DFT results

Formula, Space group, Method, Molar heat capacity at constant volume at 50 K [J/(mol K)], Molar heat capacity at constant volume at 100 K [J/(mol K)], Molar heat capacity at constant volume at 200 K [J/(mol K)], Molar heat capacity at constant volume at 298 K [J/(mol K)], Molar heat capacity at constant volume at 600 K [J/(mol K)], Molar heat capacity at constant volume at 1000 K [J/(mol K)]
monoclinic Sr5CaS6, C2/m, r2SCAN+rVV10, 77, 187, 263, 282, 295, 298